Calculated properties

* scandium(III) sulfide (Fddd), at 300 K: DFT (r2SCAN) phononic part of the thermal conductivity for heat flow along the crystallographic a axis 5.3 W/mK, κL,b 5.2 W/mK, c-axis phonon thermal conductivity kph 5.0 W/mK
* Ca2TiO4 (Fddd), at 300 K: DFT (r2SCAN) phononic part of the thermal conductivity for heat flow along the crystallographic a axis 3.9 W/mK, κL,b 5.6 W/mK, c-axis phonon thermal conductivity kph 6.1 W/mK
* ZnNiFe4O8 (R3m), at 600 K: r²SCAN+U κ_lat 3.0 W/mK, κL (isotopically pure) 3.0 W/mK, lattice thermal conductivity of a polycrystal with 100 nm grains 2.5 W/mK, thermal diffusivity of the lattice 0.84 mm²/s, CV 3.59 MJ/(m³ K), heat-capacity-weighted anharmonic phonon linewidth as a percentage of frequency 6.2
* CaMg5S6 (C2/m), at 600 K: DFT (r2SCAN) κ_lat 3.3 W/mK, κL (isotopically pure) 3.3 W/mK, lattice thermal conductivity of a polycrystal with 100 nm grains 2.7 W/mK, thermal diffusivity of the lattice 1.5 mm²/s, CV 2.18 MJ/(m³ K), heat-capacity-weighted anharmonic phonon linewidth as a percentage of frequency 5.0
* MgNiP2O7 (P-1), at 600 K: r²SCAN+U phononic part of the thermal conductivity for heat flow along the crystallographic a axis 2.7 W/mK, κL,b 3.3 W/mK, c-axis phonon thermal conductivity kph 3.2 W/mK
* FeCrTeO6 (P42nm), at 300 K: r²SCAN+U phononic part of the thermal conductivity for heat flow along the crystallographic a axis 24 W/mK, κL,b 24 W/mK, c-axis phonon thermal conductivity kph 27 W/mK
* CuAu-ordered InAlAs2 (P-4m2), at 600 K: r²SCAN+rVV10 κ_lat 10 W/mK, κL (isotopically pure) 10 W/mK, lattice thermal conductivity of a polycrystal with 100 nm grains 5.6 W/mK, thermal diffusivity of the lattice 6.5 mm²/s, CV 1.61 MJ/(m³ K), heat-capacity-weighted anharmonic phonon linewidth as a percentage of frequency 1.2
* BaB2S4 (P21/c), at 300 K: DFT (r2SCAN) phononic part of the thermal conductivity for heat flow along the crystallographic a axis 1.7 W/mK, κL,b 2.3 W/mK, c-axis phonon thermal conductivity kph 3.1 W/mK
* HfZr3S8 (R-3m), at 300 K: r²SCAN+rVV10 κ_lat 7.5 W/mK, κL (isotopically pure) 7.5 W/mK, lattice thermal conductivity of a polycrystal with 100 nm grains 3.7 W/mK, thermal diffusivity of the lattice 4.7 mm²/s, CV 1.60 MJ/(m³ K), heat-capacity-weighted anharmonic phonon linewidth as a percentage of frequency 4.5
* Cu6TaVS8 (P-4m2), at 300 K: DFT (r2SCAN) phononic part of the thermal conductivity for heat flow along the crystallographic a axis 5.4 W/mK, κL,b 5.4 W/mK, c-axis phonon thermal conductivity kph 5.8 W/mK
* Ga2VMoO6 (C2/c), at 600 K: r²SCAN+U κ_lat 6.0 W/mK, κL (isotopically pure) 6.0 W/mK, lattice thermal conductivity of a polycrystal with 100 nm grains 4.2 W/mK, thermal diffusivity of the lattice 1.9 mm²/s, CV 3.08 MJ/(m³ K), heat-capacity-weighted anharmonic phonon linewidth as a percentage of frequency 2.4
* CuBS2 (I-42d), at 300 K: DFT (r2SCAN) phononic part of the thermal conductivity for heat flow along the crystallographic a axis 11 W/mK, κL,b 11 W/mK, c-axis phonon thermal conductivity kph 13 W/mK